First-principles data

Li8Ag [I4/mmm] by DFT-r2SCAN -> unit cell volume (Z = 2) 329.1 Å³, volume per atom 18.28 Å³